Simulation summary

Crystal	Symmetry	System	Method	Remark	Threshold energy hν for an absorption coefficient of 1 per micron [eV]
rhombohedral nickel palladium oxide (NiPdO3)	No. 148	gap: own, wavelength: 496, thickness: 200	r²SCAN+U with independent particles and r²SCAN+U's gap, where absorption reaches 1 per μm	by direct transitions alone, 0.14 eV above the indirect gap	1.85
Pb3ZnNb2O9	Cm	gap: HSE06, wavelength: 589, thickness: 500	r²SCAN with independent particles and HSE06's gap, where absorption reaches 1 per μm	by direct transitions alone, 0.53 eV above the indirect gap	3.99